Computed values

Task: estimate the HSE06 + spin-orbit coupling result for electrons in ordered ZnGeAs1.5P0.5 (C2).
Answer: 900 K Seebeck coefficient when doped to 1e+18 carriers per cubic centimeter -608 uV/K, 900 K Seebeck coefficient when doped to 1e+19 carriers per cubic centimeter -414 uV/K, 900 K Seebeck coefficient when doped to 1e+20 carriers per cubic centimeter -240 uV/K and 900 K Seebeck coefficient when doped to 1e+21 carriers per cubic centimeter -110 uV/K

Task: estimate the HSE06 + spin-orbit coupling result for electrons in LaAlTe2 (Pm).
Answer: 900 K Seebeck coefficient when doped to 1e+18 carriers per cubic centimeter -106 uV/K, 900 K Seebeck coefficient when doped to 1e+19 carriers per cubic centimeter -403 uV/K, 900 K Seebeck coefficient when doped to 1e+20 carriers per cubic centimeter -244 uV/K and 900 K Seebeck coefficient when doped to 1e+21 carriers per cubic centimeter -116 uV/K

Q: What does r²SCAN + spin-orbit coupling give for holes in Ca2Ag3TaO6 (C2/m)?
A: The 900 K Seebeck coefficient when doped to 1e+18 carriers per cubic centimeter is 861 uV/K, the 900 K Seebeck coefficient when doped to 1e+19 carriers per cubic centimeter is 663 uV/K, the 900 K Seebeck coefficient when doped to 1e+20 carriers per cubic centimeter is 464 uV/K and the 900 K Seebeck coefficient when doped to 1e+21 carriers per cubic centimeter is 264 uV/K.

Task: estimate the HSE06 + spin-orbit coupling result for electrons in BeP2 (P41212).
Answer: 900 K Seebeck coefficient when doped to 1e+18 carriers per cubic centimeter -663 uV/K, 900 K Seebeck coefficient when doped to 1e+19 carriers per cubic centimeter -465 uV/K, 900 K Seebeck coefficient when doped to 1e+20 carriers per cubic centimeter -269 uV/K and 900 K Seebeck coefficient when doped to 1e+21 carriers per cubic centimeter -101 uV/K

Q: What does r²SCAN + spin-orbit coupling give for holes in monoclinic Cu2SiS3?
A: The 900 K Seebeck coefficient when doped to 1e+18 carriers per cubic centimeter is 787 uV/K, the 900 K Seebeck coefficient when doped to 1e+19 carriers per cubic centimeter is 589 uV/K, the 900 K Seebeck coefficient when doped to 1e+20 carriers per cubic centimeter is 392 uV/K and the 900 K Seebeck coefficient when doped to 1e+21 carriers per cubic centimeter is 201 uV/K.

Task: estimate the r²SCAN + spin-orbit coupling result for electrons in layered perovskite Ca3Ti2O7.
Answer: 900 K Seebeck coefficient when doped to 1e+18 carriers per cubic centimeter -690 uV/K, 900 K Seebeck coefficient when doped to 1e+19 carriers per cubic centimeter -492 uV/K, 900 K Seebeck coefficient when doped to 1e+20 carriers per cubic centimeter -294 uV/K and 900 K Seebeck coefficient when doped to 1e+21 carriers per cubic centimeter -108 uV/K

Q: What does HSE06 + spin-orbit coupling give for electrons in AgRhGeS4 (Imma)?
A: The 900 K Seebeck coefficient when doped to 1e+18 carriers per cubic centimeter is -612 uV/K, the 900 K Seebeck coefficient when doped to 1e+19 carriers per cubic centimeter is -416 uV/K, the 900 K Seebeck coefficient when doped to 1e+20 carriers per cubic centimeter is -240 uV/K and the 900 K Seebeck coefficient when doped to 1e+21 carriers per cubic centimeter is -125 uV/K.

Task: estimate the r²SCAN + spin-orbit coupling result for electrons in Li3SbO4 (P2/c).
Answer: 900 K Seebeck coefficient when doped to 1e+18 carriers per cubic centimeter -571 uV/K, 900 K Seebeck coefficient when doped to 1e+19 carriers per cubic centimeter -374 uV/K, 900 K Seebeck coefficient when doped to 1e+20 carriers per cubic centimeter -187 uV/K and 900 K Seebeck coefficient when doped to 1e+21 carriers per cubic centimeter -58 uV/K